First-principles data

At the r2SCAN meta-GGA level, orthorhombic CsTiVF6 (Imma) shows a volume of the unit cell of 587.2 Å³ and a number of formula units Z of 4.